Ge(TeO3)2 (P21/c), Sb on Te's site | r²SCAN with HSE06 band edges (remark: further charges may be stable) | transition level above valence band (0/-1) 2.11 eV | transition level below conduction band (0/-1) 3.27 eV
ZnNaPO4 (P2_1/c), substitutional fluorine impurity at the oxygen site, site multiplicity 4, Wyckoff letter e, coordinates 0.42 0.17 0.07 | r²SCAN with HSE06 band edges | transition level above valence band (+1/-1) 3.97 eV | transition level below conduction band (+1/-1) 1.90 eV
t-ZrO2, substitutional phosphorus impurity at the oxygen site | r²SCAN with HSE06 band edges (remark: further charges may be stable) | transition level above valence band (+1/-1) 3.66 eV | transition level below conduction band (+1/-1) 2.05 eV
ZnBa2N2 (I4/mmm), barium antisite on the zinc site | r²SCAN with HSE06 band edges | transition level above valence band (+1/0) 0.55 eV | transition level below conduction band (+1/0) 0.73 eV
Sr4Hf3SnO12 (P-1), Hf vacancy, site 1b at 0 0 0.5 | r²SCAN with HSE06 band edges | transition level above valence band (-3/-4) 1.95 eV | transition level below conduction band (-3/-4) 3.98 eV
Ti3Mg2O8 (P6_3mc), oxygen interstitial | r²SCAN with HSE06 band edges (remark: further charges may be stable) | transition level above valence band (+3/+1) 1.26 eV | transition level below conduction band (+3/+1) 3.13 eV | transition level above valence band (+1/0) 1.65 eV | transition level below conduction band (+1/0) 2.74 eV
Si5O25P6 (R-3), substitutional manganese impurity at the silicon site, Wyckoff position 6c at (0, 0, 0.43) | r²SCAN with HSE06 band edges (remark: further charges may be stable) | transition level above valence band (0/-1) 2.63 eV | transition level below conduction band (0/-1) 5.22 eV | transition level above valence band (-1/-2) 4.55 eV | transition level below conduction band (-1/-2) 3.29 eV
Hf2N2Se (P63/mmc), interstitial H | r²SCAN with HSE06 band edges | transition level above valence band (+1/-1) 0.95 eV | transition level below conduction band (+1/-1) 0.52 eV
C10H14N8O4S2 (P2_1/c), nitrogen monovacancy | DD-RSH-CAM (remark: further charges may be stable) | transition level above valence band (+1/0) 2.76 eV | transition level below conduction band (+1/0) 4.26 eV | transition level above valence band (0/-1) 3.68 eV | transition level below conduction band (0/-1) 3.33 eV
ZnP2S6 (C2/c), zinc monovacancy | r²SCAN with HSE06 band edges (remark: further charges may be stable) | transition level above valence band (+2/0) 0.72 eV | transition level below conduction band (+2/0) 2.33 eV | transition level above valence band (0/-2) 1.23 eV | transition level below conduction band (0/-2) 1.82 eV
MgSi2B12 (Pnma), silicon monovacancy, Wyckoff position 4c at (0.08, 0.25, 0.87) | r²SCAN with HSE06 band edges | transition level above valence band (-2/-3) 2.04 eV | transition level below conduction band (-2/-3) 0.60 eV
Hf2N2S (Immm), substitutional silicon impurity at the nitrogen site | r²SCAN with HSE06 band edges (remark: further charges may be stable) | transition level above valence band (+3/+2) 1.47 eV | transition level below conduction band (+3/+2) 1.73 eV | transition level above valence band (+2/-1) 1.75 eV | transition level below conduction band (+2/-1) 1.45 eV
In4As3P (Pmm2), phosphorus monovacancy | r²SCAN+rVV10 with HSE06 band edges | transition level above valence band (+1/-1) 0.45 eV | transition level below conduction band (+1/-1) 0.18 eV
InZn2AgTe4 (I-42m), zinc antisite on the silver site | r²SCAN+rVV10 with HSE06 band edges | transition level above valence band (+1/0) 1.52 eV | transition level below conduction band (+1/0) 0.01 eV
cubic Sc2O3, substitutional chlorine impurity at the oxygen site | HSE06 hybrid DFT | transition level above valence band (+1/0) 5.07 eV | transition level below conduction band (+1/0) 0.64 eV | transition level above valence band (0/-1) 5.35 eV | transition level below conduction band (0/-1) 0.37 eV
RuPSe (P2_1/c), selenium monovacancy | HSE06 hybrid DFT | transition level above valence band (+1/0) 0.36 eV | transition level below conduction band (+1/0) 0.46 eV
K2NiF4-type Ca2GeO4, germanium monovacancy | r²SCAN with HSE06 band edges | transition level above valence band (+2/+1) 1.04 eV | transition level below conduction band (+2/+1) 4.04 eV | transition level above valence band (-3/-4) 2.46 eV | transition level below conduction band (-3/-4) 2.62 eV
Sn2Zr3Se8 (C2/m), selenium monovacancy, on the 4i (0.38, 0, 0.56) site | r²SCAN+rVV10 with HSE06 band edges (remark: further charges may be stable) | transition level above valence band (+2/+1) 0.89 eV | transition level below conduction band (+2/+1) 0.01 eV | transition level above valence band (+1/0) 0.90 eV | transition level below conduction band (+1/0) 0.00 eV
BeCu2SiSe4 (I-42m), copper monovacancy | DD-RSH-CAM | transition level above valence band (0/-1) 0.08 eV | transition level below conduction band (0/-1) 2.02 eV
AlGaAg2Te4 (I-4), substitutional thulium impurity at the silver site, 2a site at (0, 0, 0) | HSE06 hybrid DFT (remark: further charges may be stable; 4f levels left out) | transition level above valence band (+2/+1) 1.26 eV | transition level below conduction band (+2/+1) 0.38 eV | transition level above valence band (+1/0) 1.55 eV | transition level below conduction band (+1/0) 0.09 eV
BeAs2 (C2/c), substitutional carbon impurity at the arsenic site, frac. coords [0.17, 0.06, 0.93], Wyckoff symbol 8f | r²SCAN with HSE06 band edges | transition level above valence band (0/-1) 0.03 eV | transition level below conduction band (0/-1) 0.98 eV
monoclinic HfO2 (P2_1/c), defect pair of a substitutional scandium impurity at the hafnium site and a substitutional titanium impurity at the hafnium site | PBE0 | transition level above valence band (0/-1) 0.91 eV | transition level above valence band (-1/-2) 4.41 eV | transition level above valence band (-2/-3) 5.87 eV
CdMg5O6 (C2/m), substitutional aluminum impurity at the magnesium site, 2a site at (0, 0, 0) | DD-RSH-CAM | transition level above valence band (+1/0) 6.22 eV | transition level below conduction band (+1/0) 0.03 eV
ZnBaF4 (Cmc2_1), hydrogen interstitial | r²SCAN with HSE06 band edges | transition level above valence band (+1/-1) 4.83 eV | transition level below conduction band (+1/-1) 2.30 eV
stibnite Sb2S3 (Pnma), antimony interstitial | r²SCAN+rVV10 with HSE06 band edges | transition level above valence band (+3/+1) 0.91 eV | transition level below conduction band (+3/+1) 0.92 eV | transition level above valence band (+1/-1) 1.31 eV | transition level below conduction band (+1/-1) 0.52 eV
wurtzite BeO, substitutional fluorine impurity at the oxygen site | HSE06 hybrid DFT (remark: further charges may be stable) | transition level above valence band (+1/-1) 7.82 eV | transition level below conduction band (+1/-1) 1.76 eV
alpha-quartz GeO2 (P3_121), defect pair of a substitutional fluorine impurity at the oxygen site and an oxygen monovacancy | HSE06 hybrid DFT (remark: F_O–v_O(+3) may not be converged) | transition level above valence band (+3/+1) 2.09 eV | transition level below conduction band (+3/+1) 3.38 eV
CdP4 (P2_1/c), phosphorus monovacancy, site multiplicity 4, Wyckoff letter e, coordinates 0.4 0.6 0.1 | r²SCAN with HSE06 band edges (remark: further charges may be stable) | transition level above valence band (+1/-1) 0.10 eV | transition level below conduction band (+1/-1) 0.93 eV
bixbyite In2O3 (Ia-3), defect pair of a substitutional molybdenum impurity at the indium site and an indium monovacancy | HSE06 hybrid DFT (remark: the host may rearrange around Mo_In–v_In(+3)) | transition level above valence band (+3/0) 1.21 eV | transition level below conduction band (+3/0) 1.40 eV
α-quartz SiO2, defect pair of a substitutional sulfur impurity at the oxygen site and the hydrogen interstitial | PBE0 | transition level above valence band (+1/-1) 5.42 eV
Zn4Se3S (R3m), substitutional fluorine impurity at the selenium site, 3a site at (0, 0, 0.81) | r²SCAN with HSE06 band edges | transition level above valence band (+1/-1) 1.90 eV | transition level below conduction band (+1/-1) 0.57 eV
hexagonal La2O3 (P-3m1), Ge on La's site | HSE06 hybrid DFT | transition level above valence band (+1/-1) 3.39 eV | transition level below conduction band (+1/-1) 1.92 eV | transition level above valence band (-1/-3) 4.49 eV | transition level below conduction band (-1/-3) 0.81 eV